We ran HSE03 on alpha-Fe₂O₃ (R-3c) and found that its total magnetic moment is 0.00 μB/formula unit.
We ran HISS on AmI2 (P21/c) and found that its total magnetic moment is 7.00 μB/formula unit.